Simulation summary

Task: estimate the r2SCAN+U+rVV10 result for NpCuTlBr6 [P-31c].
Answer: atomic volume 33.3 Å3/atom